Simulation summary

BaSiN2 (Cmce) by r2SCAN+U ΔSCF, scaled to measurement => estimated energy of Ce³⁺'s lowest 4f-5d absorption 3.11 eV
BaHLuO2 (Imma) by r2SCAN+U ΔSCF, scaled to measurement => estimated energy of Ce³⁺'s lowest 4f-5d absorption 1.88 eV